With r2SCAN meta-GGA, we obtain for ScTiSi$_2$ (#38) (remark: metallic, and in good metals electrons carry most of the heat) a bulk over shear modulus of 1.51, a longitudinal sound speed of 7.92 km/s, a transverse sound speed of 4.70 km/s, a mean sound speed of 5.20 km/s, a Debye temperature of 610 K and a minimum lattice thermal conductivity of 1.5 W/(m K).
Calculations on Sc$_2$SiS (#166) with r2SCAN meta-GGA yield a nearest neighbours (Sc–S) of 2.68 Å and a nearest neighbours (Sc–Si) of 2.68 Å.
Calculations on Sc$_5$Hf$_3$N$_8$ (#166) with r2SCAN meta-GGA yield a mean Bader charge (Sc) of 1.80 e, a mean Bader charge (Hf) of 2.20 e and a mean Bader charge (N) of -1.95 e.
Calculations on BaLaCuSe$_3$ (#62) with r²SCAN+rVV10 yield a vibrational free energy (50 K) of 21 meV/atom, a vibrational free energy (100 K) of 15 meV/atom, a vibrational free energy (200 K) of -11 meV/atom, a vibrational free energy (298 K) of -49 meV/atom, a vibrational free energy (600 K) of -209 meV/atom and a vibrational free energy (1000 K) of -480 meV/atom.